First-principles data

LaSi₂TaO₈ (space group I-4m2, no. 119)
functional: SevenNet-0+D3(BJ) (machine-learned potential)
unit-cell volume: 284.6 Å³
number of atoms in the cell: 24

hexagonal tantalum diboride
functional: rSCAN
cell volume: 27.38 Å³
number of formula units Z: 1

Li2CoO3 (space group C2/c)
functional: r²SCAN+U
unit cell volume: 382.1 Å³
number of atoms in the cell: 48

Ta2Nb3N5 (space group C2/m)
functional: MACE-MPA-0 (machine-learned potential)
unit-cell volume (20 atoms): 225.1 Å³

KBO2 (space group R-3c)
functional: LDA
unit cell volume (hexagonal axes, 72 atoms): 944.6 Å³

GaTa (space group Cmmm, no. 65)
functional: LDA
cell volume: 63.24 Å³
number of atoms in the cell: 4
volume per atom: 15.81 Å³

CaF2 (space group Fm-3m)
functional: PET-MAD-S 1.6 (machine-learned potential)
unit cell volume (12 atoms): 162.0 Å³

Sr₃As₂ (tristrontium diarsenide) (space group Cmcm, no. 63)
functional: r2SCAN
unit cell volume (20 atoms): 682.6 Å³
volume per atom: 34.13 Å³

Ba₂YInSe₅ (space group Cmc2₁, no. 36)
functional: r²SCAN+D3
cell volume: 1071 Å³
number of atoms in the cell: 36

KOsO4Cl (space group F-43m)
functional: r²SCAN+rVV10
volume of the conventional unit cell (Z = 4): 492.8 Å³

GaSbSeTe₂ (space group C2/m, no. 12)
functional: r²SCAN+D3(BJ)
conventional cell volume: 619.9 Å³
number of atoms in the cell: 20

Ta2Nb5Ir (space group I4/mmm)
functional: r2SCAN
unit-cell volume (16 atoms): 277.8 Å³

CaLaAgTe₃ (space group P2₁/m, no. 11)
functional: r2SCAN
unit-cell volume: 382.5 Å³
number of formula units Z: 2

Cs₂NaP (space group P6₃/mmc, no. 194)
functional: rSCAN
cell volume: 318.2 Å³
number of formula units Z: 2

V₃Rh₅ (space group Amm2, no. 38)
functional: PBEsol
cell volume V: 211.3 Å³
number of atoms in the cell: 16

TaNb₂C₃ (space group Cm, no. 8)
functional: r2SCAN
unit cell volume: 139.0 Å³
number of formula units Z: 2
volume per atom: 11.58 Å³

SnGe14Si (space group P3m1)
functional: LDA
unit-cell volume: 369.2 Å³
number of formula units Z: 1

CaGe₄O₉ (space group C2, no. 5)
functional: BLYP+D3(BJ)
cell volume (28 atoms): 352.6 Å³
volume per atom: 12.59 Å³

ScAlO3 perovskite (space group Pnma)
functional: LDA
cell volume V (20 atoms): 179.6 Å³

orthorhombic dicalcium germanide
functional: r²SCAN+rVV10
cell volume V: 329.2 Å³
number of atoms in the cell: 12

CaCrSi₂O₆ (space group C2/c, no. 15)
functional: r2SCAN
conventional cell volume: 460.0 Å³
number of atoms in the cell: 40
volume per atom: 11.50 Å³

InGa₂As₃ (space group Imm2, no. 44)
functional: rev-vdW-DF2
unit-cell volume: 308.2 Å³
number of atoms in the cell: 12

SnTcF6 (space group R-3)
functional: r2SCAN
cell volume V (hexagonal axes): 388.1 Å³
number of atoms in the cell: 24

ZrTaSi (space group P4/nmm, no. 129)
functional: PET-MAD-S 1.6 (machine-learned potential)
unit cell volume (6 atoms): 109.0 Å³
volume per atom: 18.17 Å³